Calculated properties

According to DFT (r2SCAN), NaNbS3 (sodium niobium sulfide) in Amm2 has a unit cell volume of 238.4 Å³ and a number of formula units Z of 2. According to DFT (LDA), FePdB2 in Pmc21 has a cell volume V of 69.99 Å³, a number of formula units Z of 2 and a volume per atom of 8.748 Å³. According to r²SCAN+rVV10, LiCu3O4 (lithium copper oxide) in C2/m has a volume of the conventional unit cell (16 atoms) of 152.3 Å³. At the TM level, AlNbO4 in I41md shows a conventional cell volume of 248.2 Å³ and a number of formula units Z of 4. At the BEEF-vdW level, InGaAs2 in P3m1 shows a unit cell volume of 108.8 Å³ and a number of atoms in the cell of 4. According to r²SCAN+rVV10, HgGa2S2 (mercury gallium sulfide) in Pnnm has a unit cell volume (Z = 2) of 221.6 Å³ and a volume per atom of 22.16 Å³. According to DFT (PBEsol), Ga3In2SbAs4 in R3m has a cell volume (hexagonal axes) of 781.4 Å³ and a number of formula units Z of 3. At the DFT (PBEsol) level, RhPd3As8 (rhodium palladium arsenide) in R-3 shows a conventional cell volume (hexagonal axes, 36 atoms) of 635.7 Å³.